Computed values

Within HSE06, CaCd3O4 in Cmmm is found to have a volume of the unit cell (Z = 2) of 210.7 Å³.
Ge2Si3 in Cm was studied in r2SCAN+rVV10, where its volume of the unit cell equals 419.4 Å³ and its number of formula units Z equals 4.
Within GGA-PBEsol, Ca3ZnO4 in P4/mmm is found to have a volume of the unit cell (8 atoms) of 101.2 Å³.
Within GGA-PBEsol, Hf4Ni7PdSn4 in P-43m is found to have a volume of the unit cell of 243.7 Å³ and a number of atoms in the cell of 16.
TiCr3S6 in R3 was studied in r²SCAN (remark: doubtful), where its volume of the unit cell (hexagonal axes, Z = 3) equals 522.2 Å³.
Within Stillinger-Weber (force field), Cd2HgSe2Te in P3m1 is found to have a volume of the unit cell (Z = 1) of 177.8 Å³.
Mn2NiGaAl4 in Pmmm was studied in GGA-PBE, where its volume of the unit cell (Z = 1) equals 109.6 Å³.
Within GGA-PBEsol, ZnTe in R3m is found to have a volume of the unit cell (hexagonal axes) of 502.3 Å³ and a number of atoms in the cell of 18.
Within r²SCAN, BaLaTe2 in R-3m is found to have a volume of the unit cell (hexagonal axes) of 460.2 Å³, a number of atoms in the cell of 12 and a volume per atom of 38.35 Å³.
Within AM05, MoNi2Al in P4/mmm is found to have a volume of the unit cell of 48.51 Å³, a number of atoms in the cell of 4 and a volume per atom of 12.13 Å³.
GaAlP2 in R3m was studied in SCAN, where its volume of the unit cell (hexagonal axes) equals 243.6 Å³ and its number of formula units Z equals 3.
Within r²SCAN, La4MgAl in C2/m is found to have a volume of the unit cell (12 atoms) of 390.6 Å³.
Within r²SCAN, Pb2ThSi2O8 in P3 is found to have a volume of the unit cell (Z = 3) of 595.5 Å³.
Within LAK, Sc2O2Te in I4/mmm is found to have a volume of the unit cell (10 atoms) of 168.2 Å³ and a volume per atom of 16.82 Å³.
Ba2AgO3 in C2/m was studied in r2SCAN+rVV10, where its volume of the unit cell equals 860.6 Å³ and its number of formula units Z equals 8.
Pt6Au5Zn in P-6m2 was studied in GGA-PBEsol, where its volume of the unit cell equals 188.2 Å³, its number of atoms in the cell equals 12 and its volume per atom equals 15.68 Å³.
Within r2SCAN+D3(BJ), CaSc2O4 in Fd-3m is found to have a volume of the unit cell of 738.4 Å³ and a number of formula units Z of 8.
La3Pd15Bi2 in P6_3/mmc was studied in r²SCAN, where its volume of the unit cell (Z = 2) equals 722.4 Å³.
LiAlTi2O6 in Pmm2 was studied in GGA-PBE, where its volume of the unit cell (10 atoms) equals 133.4 Å³ and its volume per atom equals 13.34 Å³.
YCu3B2 in P6/mmm was studied in PET-OMat-S (machine-learned potential), where its volume of the unit cell equals 71.67 Å³ and its number of formula units Z equals 1.
ordered AlAs0.5P0.5 in P-4m2 was studied in MACE-MPA-0+D3(BJ) (machine-learned potential), where its volume of the unit cell (4 atoms) equals 85.46 Å³ and its volume per atom equals 21.37 Å³.
PtZn in R-3m was studied in r²SCAN, where its volume of the unit cell (hexagonal axes) equals 87.76 Å³ and its number of formula units Z equals 3.
Within HSE06, La2O3 in R-3c is found to have a volume of the unit cell (hexagonal axes, 30 atoms) of 526.7 Å³ and a volume per atom of 17.56 Å³.
SrScTi3SiN3 in Cmcm was studied in r²SCAN, where its volume of the unit cell (Z = 4) equals 535.7 Å³ and its volume per atom equals 14.88 Å³.